DFT results

Ga3Pd (Cmcm, No. 63) by r²SCAN => stiffness coefficient c11 111 GPa, stiffness coefficient c12 88.1 GPa, stiffness coefficient c13 85.0 GPa, stiffness coefficient c22 220 GPa, stiffness coefficient c23 50.1 GPa, stiffness coefficient c33 138 GPa
Sc2TeSe2 (Immm), Zr on Sc's site by HSE06 => (+/0) level relative to the valence band maximum 1.24 eV, donor ionization energy (+/0) 0.10 eV
orthorhombic SnSrO3 (Pnma, No. 62), O(i) center by r2SCAN with HSE06 band edges (remark: further charges may be stable) => (+/0) level relative to the valence band maximum 0.98 eV, donor ionization energy (+/0) 2.55 eV, (0/2−) level relative to the valence band maximum 3.09 eV, (0/2−) level's depth below the conduction band minimum 0.45 eV
CuGaTeS (Cc), holes by HSE06+SOC => S at carrier concentration 1e+18 cm⁻³ and T = 300 K 410 μV/K, S at carrier concentration 1e+19 cm⁻³ and T = 300 K 228 μV/K, S at carrier concentration 1e+20 cm⁻³ and T = 300 K 114 μV/K, S at carrier concentration 1e+21 cm⁻³ and T = 300 K 55 μV/K
ZrSrN2 (I4_1/amd, No. 141) by r²SCAN => principal EFG component Vzz at the Sr site 10.3 ×10²¹ V/m², strontium electric field gradient (EFG) asymmetry parameter 0.00, absolute value of the nuclear quadrupole coupling constant of strontium 76.2 MHz, highest ν_NQR(Sr) 12.7 MHz, principal EFG component Vzz at the Zr site -22.1 ×10²¹ V/m², zirconium electric field gradient (EFG) asymmetry parameter 0.00
K dissolved in Cu by r²SCAN => composition dependence of the stacking fault energy ∂γ_SFE/∂c -5.59 mJ/m² per at.%, SF energy of the undoped metal 51.1 mJ/m², solute relaxation volume 16.7 Å3
Ba3Si6O9N4 (P3) by r²SCAN => main Raman peak position 290 1/cm, percentage contribution of the strongest mode to the total integrated Raman intensity 11, Raman scattering efficiency of the most intense mode 17 ×10⁻⁹ per cm per sr, Raman efficiency summed over all modes 150 ×10⁻⁹ per cm per sr, mean optical dielectric constant 3.12
MgPt7Ge2 (I4/mmm), (116) surface, ending in 2 Pt over Ge by r²SCAN => E_surf 1.43 J/m²
HfSi2 on top of Si (111), with Ti segregated at the interface by r2SCAN with HSE06 band edges (remark: this method failed its lab check) => n-type Schottky barrier height 0.42 eV, p-type Schottky barrier height 0.70 eV
NaGe2VO6 (C2/c, No. 15), (100) facet, terminated by a half layer of NaV, with O beneath by r2SCAN+U => outward displacement of the outermost Na atoms relative to the slab centre -0.11 Å, outward displacement of the outermost V atoms relative to the slab centre -1.10 Å
Rb2CuNiCl6 (I4/mmm) by r2SCAN+U => closest Ni–Cl contact distance 2.30 Å, closest Cu–Cl contact distance 2.31 Å, closest Rb–Cl contact distance 3.41 Å
AgBr2 (P4/nmm, No. 129), (113) facet by r2SCAN+rVV10 => vacuum work function 6.51 eV
Cu3Ba4 (C2/m, No. 12) by r²SCAN => N(E) within ~0.4 eV of EF 0.825 states/eV per atom, isotropic shear modulus μ (Hill approximation) 8.58 GPa, Young's modulus (Voigt–Reuss–Hill average) 21.97 GPa, ν_VRH 0.280, polycrystalline longitudinal elastic wave velocity vl 2.470 km s⁻¹, vt (polycrystal) 1.365 km s⁻¹
Ga3BAs4 (R3m, No. 160) by PBEsol (remark: without LO-TO splitting) => ω_max(Γ) 620 1/cm
AlGa2Ba2 (C2/m, No. 12) by r²SCAN => unscreened Drude plasma energy 1.79 eV, minimum unscreened ħω_p over polarizations 1.59 eV, position of the lowest plasmon resonance 10.48 eV, percentage of solar radiation absorbed by an opaque slab 47 %, VLT (10 nm film) 21 %, hyperbolic bandwidth 0.00 eV
LiNbO3-type TiZnO3 (R3c, No. 161) by r²SCAN => largest linear electro-optic coefficient 24.3 pm/V, largest EO figure of merit n³r 279 pm/V, maximum electro-optic figure of merit n³r/ε (ε along the field) 9.92 pm/V
VGaO4 (Cmcm, No. 63), Ga(V) center by r2SCAN with HSE06 band edges => ZPL position for hole capture by a center of charge -2 2.47 eV, Franck–Condon shift for hole capture at charge -2 0.59 eV, avg. phonon energy (h⁺ capture at q = -2) 63 meV, Huang–Rhys factor (lower bound) for hole capture in the -2 charge state 9.4, classical barrier ΔEb for non-radiative hole capture in the -2 charge state 1.49 eV, peak photon energy emitted if hole capture by the -2 charge state is radiative 1.88 eV
K3O2Br (P4/mmm, No. 123) by r2SCAN+rVV10 => ΔEf -1.43 eV atom⁻¹
Hf6Al2N (Fm-3m) by r²SCAN => phonon free energy at 50 K 33 meV atom⁻¹, phonon free energy at 100 K 28 meV atom⁻¹, phonon free energy at 200 K 8 meV atom⁻¹, phonon free energy at 298 K -23 meV atom⁻¹, phonon free energy at 600 K -160 meV atom⁻¹, phonon free energy at 1000 K -401 meV atom⁻¹
CuAs2O6 (C2/c), (100) surface, ending in half a plane of Cu over O by r²SCAN => E_surf 0.60 J/m²
CoLiAsO4 (P2_1/m, No. 11) by r2SCAN+U shifted to the HSE06 gap => direct absorption edge (α = 1 μm⁻¹) 4.69 eV, theoretical E_onset − Eg 0.70 eV, direct absorption edge (α = 10 μm⁻¹) 5.38 eV, coefficient of direct absorption for 589 nm light 0.00 per μm, ideal solar cell efficiency for a 0.5 μm thick absorber with direct absorption only 0.0 %
SnAu2Ca (P6_3/mmc, No. 194) by r²SCAN => interband part of Im ε(ω) at a photon energy of 3 eV 8.4, interband part of Im ε(ω) at a photon energy of 5 eV 5.6
Cu7P (Fm-3m, No. 225) by r²SCAN => interband part of Im ε(ω) at a photon energy of 0.5 eV 118, interband part of Im ε(ω) at a photon energy of 0.75 eV 98, interband part of Im ε(ω) at a photon energy of 1 eV 72, interband part of Im ε(ω) at a photon energy of 1.25 eV 46, interband part of Im ε(ω) at a photon energy of 1.5 eV 23, interband part of Im ε(ω) at a photon energy of 2 eV 13
Cu2HgGeSe3S (Cm), (110) surface, ending in Se over Cu and S by r²SCAN => vacuum work function 5.86 eV